DFT results

tetragonal Ba5O21Y8Zn4 [I4/m] | DFT-r2SCAN | isochoric molar heat capacity at 50 K 148 J/(mol K) | isochoric molar heat capacity at 100 K 384 J/(mol K) | isochoric molar heat capacity at 200 K 676 J/(mol K) | isochoric molar heat capacity at 298 K 798 J/(mol K) | isochoric molar heat capacity at 600 K 904 J/(mol K) | isochoric molar heat capacity at 1000 K 931 J/(mol K)
cubic Au3Dy3Sb4 [I-43d] | DFT-r2SCAN | isochoric molar heat capacity at 50 K 132 J/(mol K) | isochoric molar heat capacity at 100 K 206 J/(mol K) | isochoric molar heat capacity at 200 K 237 J/(mol K) | isochoric molar heat capacity at 298 K 244 J/(mol K) | isochoric molar heat capacity at 600 K 248 J/(mol K) | isochoric molar heat capacity at 1000 K 249 J/(mol K)